First-principles data

compound, space group, method, remark, result
alpha-CoI2, P-3m1, r²SCAN+rVV10, -, volume of the unit cell 91.77 Å³; number of formula units Z 1
Al3Ba2Si, P-6m2, PET-OMAD-S (machine-learned potential), -, volume of the unit cell 171.2 Å³; number of formula units Z 1; volume per atom 28.53 Å³
TiP-type HfP, -, MACE-MPA-0 (machine-learned potential), -, volume of the unit cell 143.0 Å³; number of atoms in the cell 8
Hf4Fe3Rh, Pmmm, PBEsol, -, volume of the unit cell (8 atoms) 122.6 Å³
Ca2SSe, P4/mmm, PET-OMat-S (machine-learned potential), -, volume of the unit cell (4 atoms) 99.88 Å³
AlGa5Sb6, P31m, PET-OMat-S (machine-learned potential), -, volume of the unit cell 360.9 Å³; number of formula units Z 1; volume per atom 30.07 Å³
LiP5, Pna21, PBE, -, volume of the unit cell (Z = 4) 465.2 Å³
D022 Al3Ta, -, optB86b-vdW, -, volume of the unit cell 126.2 Å³; number of formula units Z 2
V3Ti, P4/mmm, r²SCAN, -, volume of the unit cell (Z = 1) 56.70 Å³
Bi2Sb2Se3Te3, Pm, PET-MAD-S 1.6+D3(BJ) (machine-learned potential), -, volume of the unit cell 309.9 Å³; number of formula units Z 1
CuCs2Cl4, Pnma, BLYP, -, volume of the unit cell (28 atoms) 1068 Å³
In4SnS8, R3m, r²SCAN, -, volume of the unit cell (hexagonal axes) 928.2 Å³; number of atoms in the cell 39; volume per atom 23.80 Å³
LiPbF3, R-3, rev-vdW-DF2, -, "volume of the unit cell (hexagonal axes, 30 atoms) 418.2 Å³"
SnPd5, C2/m, PBEsol, -, volume of the unit cell (12 atoms) 183.1 Å³
modified-fluorite RuO2, -, MACE-MPA-0 (machine-learned potential), -, volume of the unit cell (Z = 4) 120.3 Å³
AlFe2Sc2, Immm, HSE06, doubtful, volume of the unit cell (Z = 2) 181.0 Å³
NbIBr2Cl, C2/m, r²SCAN+rVV10, -, volume of the unit cell 600.8 Å³; number of atoms in the cell 20
Al6N5P, Cm, PET-OMat-S (machine-learned potential), -, volume of the unit cell (24 atoms) 288.3 Å³
CuRhAs, F-43m, AM05, -, volume of the unit cell (Z = 4) 179.8 Å³
ScY2LaO6, Cm, PBE, -, volume of the unit cell (20 atoms) 284.1 Å³
pseudobrookite Ti2MgO5, -, HSE06, -, volume of the unit cell 360.6 Å³; number of formula units Z 4; volume per atom 11.27 Å³
Al2Co3B2, Cmmm, HSE06, -, volume of the unit cell 132.4 Å³; number of formula units Z 2
Cd3PbS4, Cm, r²SCAN, -, volume of the unit cell (Z = 2) 417.0 Å³; volume per atom 26.06 Å³
PtCo3O, R-3m, r²SCAN, -, volume of the unit cell (hexagonal axes) 348.6 Å³; number of formula units Z 6